Simulation summary

Task: estimate the r2SCAN result for B2Ba2MgS6 (C2/m).
Answer: band gap energy Eg at room temperature (r2SCAN) 1.88 eV